DFT results

When CuTe(001) on Bi2GeO5(110) is calculated with r2SCAN+rVV10 with HSE06 band edges (remark: this method failed a lab check: a barrier's change between two metals on one substrate), the electron barrier is 2.28 eV and the hole barrier is 1.25 eV.

We ran r²SCAN on Sr3Tl5 (Cmcm) and found that its states at Fermi level with spin-orbit coupling is 0.50 per eV per atom.

When Pd2Se3 (Cmcm, No. 63) is calculated with DFT-LDA (remark: doubtful: it includes the strain energy of another functional's geometry), the energy of formation is -0.3 eV per atom.

When Ca2AsP (P3m1, No. 156) is calculated with r2SCAN+rVV10, the bulk modulus is 53 GPa.

When SrYCoO4 (I4mm, No. 107) is calculated with r2SCAN+U (remark: has imaginary modes), the most imaginary phonon frequency is -83 cm-1, the highest phonon frequency is 808 cm-1 and the highest longitudinal phonon frequency at gamma is 762 cm-1.

When sodium hexathiohypodiphosphate (Na4P2S6) (C2/m, No. 12) is calculated with HSE, the computed band gap is 3.9 eV.

When NaMo3Tc3Te3Se5 (R3) is calculated with r2SCAN+rVV10, the density is 6.89 g/cm³, the energy above competing phases is 23 meV/atom and the cohesive energy is 4.59 eV/atom.

We ran r2SCAN+rVV10 on CsLaI4 (Cmc21) and found that its band centre from the valence band top (filled shells, I 5p) is -1.11 eV.

We ran r2SCAN+rVV10 shifted to the HSE06 gap on RbTlSnI4 (I4mm, No. 107) and found that its computed onset above band gap is 0.01 eV, its onset of direct absorption at 10 per μm is 1.82 eV, its direct absorption at 589 nm is 13 per μm and its efficiency of an ideal solar cell 0.5 μm thick by direct absorption is 33.0 %.

When Mg2FeF6 (P42/mnm, No. 136) is calculated with HSE, the sizes of the largest moments within atomic spheres (Fe) is 3.48 μB.

When In3Ga4Sb3As4 (R3m) (at 6 GPa) is calculated with GAM, the volume is 27 Å³ per atom.

When CrMnRu4 (Amm2, No. 38) is calculated with r²SCAN, the mean Bader basin volume (Cr) is 10.0 Å³, the mean Bader basin volume (Mn) is 10.3 Å³ and the mean Bader basin volume (Ru) is 15.0 Å³.

We ran r2SCAN+SOC on CuPt (P4/mmm, No. 123) and found that its density of states within about 0.2 eV of the Fermi level is 0.905 states/eV per atom.

When MgPt2P (Pnma, No. 62) is calculated with r²SCAN, the volume is 16 Å³ per atom.

When MnNi5Al4 (P4/mmm, No. 123) is calculated with r²SCAN, the mean Bader charge (Mn) is 0.61 e, the mean Bader charge (Ni) is -1.61 e and the mean Bader charge (Al) is 1.87 e.

When Eu3TaAs3O (Pnma) is calculated with r2SCAN+rVV10, the net moment is 2.6 μB per atom.

When Pd6SbTe2 (I4mm) is calculated with GGA-PBEsol, the energy of formation is -0.4 eV per atom.

When TaFeGa (Imma, No. 74) is calculated with r²SCAN, the elastic constant (C11) is 395 GPa, the elastic constant (C12) is 95.8 GPa, the elastic constant (C13) is 95.5 GPa, the elastic constant (C22) is 338 GPa, the elastic constant (C23) is 127 GPa and the elastic constant (C33) is 332 GPa.

We ran r²SCAN on Pd5Au6 (Cmmm, No. 65) and found that its states at the Fermi level per eV per atom of its element (Pd 4d) is 0.67 and its states at the Fermi level per eV per atom of its element (Au 5d) is 0.27.

We ran HSE on potassium trisulfide (K2S3) (Cmc21, No. 36) and found that its lattice thermal conductivity in its best direction at 300 K by the Boltzmann equation in HSE06 is 0.73 W/(m K).

When P63/mcm Sc5Si3(10-10) on Pa-3 MgTe2(110) is calculated with r2SCAN+rVV10 with HSE06 band edges (remark: this method failed a lab check: a barrier's change between two metals on one substrate), the electron barrier is 0.50 eV and the hole barrier is 1.24 eV.

We ran r²SCAN on a (0001)-oriented TbZnAl surface (P63/mmc, No. 194) and found that its surface energy is 1.3 J/m².

When Y2BeO4 (Fddd, No. 70) is calculated with r²SCAN, the bulk modulus is 158 GPa.

We ran r2SCAN+U on iron(III) vanadate (FeVO4) (P-421m, No. 113) and found that its computed least direct gap is 1.14 eV. Experiment gives FeVO4 (phase I, P-1) a band gap of 2.1 eV.